Simulation summary

CdxMg1−xSe (x = 0.8125)/GaSb heterojunction, (110) orientation, at the in-plane lattice constant of GaSb / HSE06 + spin-orbit coupling / band offset VBM(Cd0.8125Mg0.1875Se) − VBM(GaSb): -1.635 eV / calculated band gap of Cd0.8125Mg0.1875Se: 1.715 eV / calculated band gap of GaSb: 0.593 eV
GaSb/MgSe1−xTex (x = 0.25) heterojunction, (110) orientation, at the in-plane lattice constant of GaSb / HSE06 + spin-orbit coupling / band offset VBM(GaSb) − VBM(MgSe0.75Te0.25): 2.029 eV / calculated band gap of GaSb: 0.593 eV / calculated band gap of MgSe0.75Te0.25: 2.865 eV
Ge/Si0.625Ge0.25Sn0.125 on Ge(001) / HSE06 + spin-orbit coupling / band offset VBM(Ge) − VBM(Si0.625Ge0.25Sn0.125): 0.291 eV / calculated band gap of Ge: 0.716 eV / calculated band gap of Si0.625Ge0.25Sn0.125: 0.744 eV
β-Al1.25In0.5Ga0.25O3/β-(AlxGa1−x)2O3 (x = 0.125) heterojunction, (001) orientation, at the in-plane lattice constant of β-Al1.25In0.5Ga0.25O3 / a dielectric-dependent hybrid + spin-orbit coupling (remark: this method failed a lab check: barrier for holes) / band offset VBM(β-Al1.25In0.5Ga0.25O3) − VBM(β-Al0.25Ga1.75O3): -0.177 eV
β-(AlxGa1−x)2O3 (x = 0.375)/β-Al1.25In0.25Ga0.5O3 heterojunction, (010) orientation, at the in-plane lattice constant of β-Ga2O3 / a dielectric-dependent hybrid + spin-orbit coupling (remark: this method failed a lab check: barrier for holes) / band offset VBM(β-Al0.75Ga1.25O3) − VBM(β-Al1.25In0.25Ga0.5O3): 0.148 eV
SrGeO3/AgTaO3 heterojunction, (001) orientation, at the in-plane lattice constant of SrTiO3 / a dielectric-dependent hybrid + spin-orbit coupling / band offset VBM(SrGeO3) − VBM(AgTaO3): -0.414 eV / calculated band gap of SrGeO3: 2.21 eV / calculated band gap of AgTaO3: 3.28 eV
In0.4375Ga0.5625P0.3125Sb0.6875/GaSb heterojunction, (001) orientation, at the in-plane lattice constant of GaSb / HSE06 + spin-orbit coupling / band offset VBM(In0.4375Ga0.5625P0.3125Sb0.6875) − VBM(GaSb): -0.114 eV / calculated band gap of GaSb: 0.589 eV
BiScO3/KTaO3 heterojunction, (001) orientation, at the in-plane lattice constant of Ba0.5Pb0.5SnO3 / a dielectric-dependent hybrid + spin-orbit coupling / band offset VBM(BiScO3) − VBM(KTaO3): 0.402 eV / calculated band gap of BiScO3: 3.432 eV / calculated band gap of KTaO3: 3.540 eV